DFT results

InZrS$_3$Cl (P2$_1$/m, #11) by DFT-HSE06 -> computed E$_g$ 2.06 eV
ScAuGe (P6$_3$mc, #186), at a pressure of 5 GPa by DFT-r2SCAN -> computed E$_g$ 0.00 eV